Computed values

* ordered ZrTe0.5Se0.5 (Pmc21): SevenNet-0 (machine-learned potential) conventional cell volume (8 atoms) 187.3 Å³
* intermetallic Nb6Mo3Ru (P21/m): r²SCAN+rVV10 volume of the unit cell (20 atoms) 332.0 Å³
* KInS3 (potassium indium sulfide) (Cmc21): BEEF-vdW cell volume V (20 atoms) 572.3 Å³
* Ta2O5 (tantalum oxide) (I4/mmm): PBEsol unit cell volume (14 atoms) 263.2 Å³
* antifluorite Rb2Se (Fm-3m): PET-OMAD-S (machine-learned potential) cell volume V 502.7 Å³, number of atoms in the cell 12
* WNbGe2Si2 (C2/m): LDA volume of the conventional unit cell (Z = 2) 173.3 Å³
* AlN (aluminum nitride): AM05 unit cell volume 42.01 Å³, number of formula units Z 2
* Sb2TeSe2 (R-3m): r²SCAN+D4 volume of the unit cell (hexagonal axes, Z = 3) 437.4 Å³
* intermetallic ZrNi9Zn2 (R-3m): r2SCAN volume of the conventional unit cell (hexagonal axes) 436.7 Å³, number of atoms in the cell 36, volume per atom 12.13 Å³
* Tl3Cr2Cl9 (P63/mmc): r²SCAN+U+rVV10 unit cell volume (Z = 2) 696.1 Å³
* ordered Sc0.6In0.2Al0.2N (Imm2): HSE06 cell volume V (20 atoms) 219.6 Å³
* CuAu-ordered In0.5Ga0.5Sb: LDA conventional cell volume 122.8 Å³, number of atoms in the cell 4, volume per atom 30.71 Å³